Mg5Rh3 (space group I4/mmm) was studied in r²SCAN, where its ρλ figure of merit along the worst transport axis equals 15.6 ×10⁻¹⁶ Ω m².
Within r²SCAN, CsB7O10(OH)2 (space group C2/c) is found to have an E_above_hull of 0.0 meV atom⁻¹, a cohesive energy per atom of 6.15 eV per atom and a density of 2.58 g/cc.